{"compound": "wurtzite gallium nitride", "space_group": "P63mc", "system": "B-Li pair (B_Ga–Li_Ga)", "method": "DFT-r2SCAN", "remark": "the host may rearrange around B_Ga–Li_Ga(+2)", "pair binding energy (B_Ga^1+ + Li_Ga^1+ ⇌ (B_Ga-Li_Ga)^2+, positive means attraction) [eV]": 0.15}
{"compound": "ordered Hf0.5Zr0.5O2", "space_group": "Pc", "system": "Al-Ga pair (Al_Hf–Ga_Hf), an ordered alloy", "method": "DFT-HSE06", "remark": "some electrons of Al_Hf–Ga_Hf(-4) may be the host's own; Al_Hf–Ga_Hf(-4) may not be converged; some electrons of Ga_Hf(-3) may be the host's own; the host may rearrange around Ga_Hf(-3)", "pair binding energy (EF at the CBM, positive means attraction) [eV]": 0.26}